First-principles data

Formula, Symmetry, Theory, Result
β-CoSO4, -, r2SCAN+U, S–O nearest-neighbor distance 1.46 Å; Co–O nearest-neighbor distance 2.00 Å
Rb3CeAc3O8, R-3m, r2SCAN shifted to the HSE06 gap, refractive index in the long-wavelength limit 1.79; electronic part of the relative permittivity (ε_el) 3.20; RI at 589 nm 1.82; long-wavelength Δn 0.105; optical anisotropy Δn (589 nm) 0.116; ν_d 35